DFT results

Compound  Symmetry  System  Functional  Remark  Result
CsCl-type ErZn  -  neutral Zn vacancy, Zn-rich regime  DFT (r2SCAN)  -  formation energy E_f 1.46 eV
Sc6SbSe4  #63  Sb-121 Moessbauer spectrometry  DFT (r2SCAN)  -  isomer shift (IS) at the Sb site relative to InSb 1.90 mm/s; nuclear quadrupole coupling constant of antimony 3.70 mm/s; zz component of the Sb electric-field-gradient tensor in its principal axis system -8.44 ×10²¹ V/m²; Sb quadrupolar asymmetry parameter η_Q 0.89
yttrium fluoride (YF3)  #165  Y interstitial  hybrid DFT (HSE06)  -  (0/−) level relative to the valence band maximum 8.62 eV; (0/−) level's depth below the conduction band minimum 1.40 eV
Sr2Zn2Sb2O  #194  -  DFT (r2SCAN)  -  K/G 1.59; longitudinal sound velocity 4.27 km s⁻¹; speed of sound (transverse waves) 2.50 km s⁻¹; Debye-averaged speed of sound 2.77 km s⁻¹; Debye temperature T_D 285 K; minimum lattice thermal conductivity 0.62 W/(m·K)
Cs3Tl2PuO6  #12  -  DFT (r2SCAN)  -  heat of formation -1.77 eV per atom
BiZn2RhO5  Cm  -  r²SCAN+rVV10  -  calculated direct gap E_g^dir 0.23 eV
MgTe2O5  #60  substitutional Fe on the Mg site  r²SCAN with HSE06 band edges  further charges may be stable  (+/0) level relative to the valence band maximum 1.54 eV; (+/0) level's depth below the conduction band minimum 1.83 eV
CdBeTe2  #122  substitutional N on the Te site, in the growth regime where the defect forms most readily  r²SCAN+rVV10 with HSE06 band edges  -  formation energy at the VBM for charge state +1 4.42 eV; formation energy at the VBM for charge state 0 3.80 eV; formation energy at the VBM for charge state -1 3.86 eV
Hf2SnV2Te10  #164  -  PET-OMat-S (machine-learned potential)  doubtful: it includes the strain energy of another functional's geometry  heat of formation -0.44 eV per atom
Ti2VCo  P4/mmm  -  DFT (r2SCAN)  -  heat of formation -0.20 eV per atom
Ta4BTe8  #55  -  DFT (r2SCAN)  -  magnetization M 0.00 μ_B/atom
Ba3Ti4Nb4O21  #15  -  DFT (r2SCAN)  -  volume per atom 13.1 Å³/atom
Cu2InAlTe4  #121  -  r²SCAN and r²SCAN+rVV10  -  frequency of the highest polar LO mode 339 cm⁻¹
ScNbNi2Pb2  R3m  -  derived from AMSET without the carriers' screening of phonons (r²SCAN's bands fitted to HSE06's, with spin-orbit coupling), and from the phonons' Boltzmann equation (r²SCAN)  -  peak p-type ZT at 600 K with the lattice thermal conductivity scaled from 300 K 0.456
Sr2ZnTeS5  #36  -  DFT (r2SCAN)  -  avg. Bader vol. (Sr) 19.0 Å3; avg. Bader vol. (Zn) 13.3 Å3; avg. Bader vol. (Te) 19.8 Å3; avg. Bader vol. (S) 28.9 Å3
(1 0 0)-oriented Pb2HfO6 surface  #136  -  DFT (r2SCAN)  -  E_surf 1.13 J m-2
RbDy2CuSe4  #63  -  r²SCAN+rVV10 and r²SCAN  -  strongest infrared line wavenumber 124 cm⁻¹; integrated IR intensity (strongest peak) 373 km/mol; total infrared absorption intensity 1630 km/mol; frequency of the highest polar LO mode 217 cm⁻¹
C2/c Pd5B2(100) on R-3m RbNdS2(10-14)  -  -  r²SCAN+rVV10  -  minimum atom–atom distance between film and substrate 2.39 Å; interface dipole (ID) 1.65 eV
BiInSb2S6  #160  -  rVV10  -  lowest zone-centre optic mode frequency (negative when imaginary) 20.34 cm⁻¹
ZnInPTe  #160  -  optPBE-vdW  -  calculated lowest direct band-gap energy E_dir 0.245 eV
Cu2HfSSe2  #12  -  MACE-MPA-0 (machine-learned potential)  -  heat of formation -0.79 eV per atom
In4NP3  #160  -  DFT (PBEsol)  -  lowest zone-centre optic mode frequency (negative when imaginary) 40.28 cm⁻¹
Mg2HfSnO6  #146  neutral Sn antisite on the Hf site, pure-element reservoirs, 40-atom supercell  DFT (r2SCAN)  -  formation energy E_f 5.60 eV
MgCd3Te4  #38  -  DFT (r2SCAN)  -  heat of formation -0.69 eV per atom